Calculated properties

PBEsol predicts that MgCd3SeSTe2 (Pm) has a unit cell volume of 237.5 Å³, a number of formula units Z of 1 and a volume per atom of 29.69 Å³.

HSE06+D3 gives trigonal CdSb$_{4}$Te$_{7}$ (P-3m1) a cell volume V of 356.9 Å³, a number of formula units Z of 1 and a volume per atom of 29.74 Å³.

r2SCAN+rVV10 predicts that rhombohedral CdNa$_{4}$As$_{2}$ (R-3m) has a volume of the unit cell (hexagonal axes) of 584.0 Å³ and a number of formula units Z of 3.

MACE-MPA-0 (machine-learned potential) predicts that monoclinic BiSbGa$_{2}$O$_{6}$ (Cm) has a volume of the unit cell (Z = 2) of 275.3 Å³.

r2SCAN+U predicts that triclinic Nb$_{2}$Cu$_{3}$O$_{8}$ (P-1) has a volume of the conventional unit cell (13 atoms) of 149.8 Å³.

r²SCAN predicts that cubic NbAlO$_{4}$ (F-43m) has a volume of the conventional unit cell (24 atoms) of 566.4 Å³.

r²SCAN gives LiCaAs (Pnma) a cell volume V of 245.5 Å³ and a number of formula units Z of 4.

r²SCAN gives monoclinic Cr$_{3}$Cs$_{2}$Te$_{6}$ (C2/m) a unit-cell volume of 753.5 Å³ and a number of atoms in the cell of 22.

HSE06 gives rhombohedral CuKRb$_{2}$Cs$_{2}$Sb$_{2}$ (R-3m) a cell volume (hexagonal axes, Z = 3) of 1003 Å³.

r²SCAN predicts that tetragonal CdNa$_{2}$SiS$_{4}$ (I-42m) has a cell volume V (Z = 2) of 332.7 Å³ and a volume per atom of 20.80 Å³.

PW91 predicts that cubic BiLi$_{3}$ has a cell volume of 308.1 Å³ and a number of atoms in the cell of 16.

r²SCAN predicts that triclinic HgZnCd$_{2}$Mg$_{2}$Te$_{6}$ (P1) has a volume of the unit cell of 806.3 Å³, a number of atoms in the cell of 24 and a volume per atom of 33.60 Å³.

r²SCAN predicts that orthorhombic MoTiGe (Pnma) has a volume of the conventional unit cell (Z = 4) of 189.7 Å³.

LDA predicts that tetragonal In$_{2}$PAs (P-4m2) has a conventional cell volume of 206.8 Å³ and a number of formula units Z of 2.

PET-OMat-S (machine-learned potential) gives orthorhombic NbTa$_{2}$Si$_{6}$ (C222) a conventional cell volume (Z = 2) of 265.1 Å³.

r2SCAN+rVV10 gives W23Sn3Bi3 (Pma2) a volume of the unit cell of 1086 Å³ and a number of formula units Z of 2.